At the WC level, Ti2Co3Ni2Al3 [P4mm, no. 99] shows a net magnetic moment of 0.0 μB per atom.

According to MS-B86bl, Ni3Co [P63/mmc] (+2.4% biaxial strain in the (0001) plane) (remark: doubtful: the cells may be in different spin or electronic states, so their differences needn't come from the stated change) has a net magnetic moment of 1.0 μB per atom. When unstrained Co0.25Ni0.75 (alloy, fcc, Fm-3m) is measured, the saturation moment per atom is 0.876 μB (298 K).

According to HSE, CuIn2PSe2 [Cc, no. 9] has a net magnetic moment of 0.0 μB per atom.

According to r²SCAN, Ba8Sr2Zn [Immm] has a net magnetic moment of 0.1 μB per atom.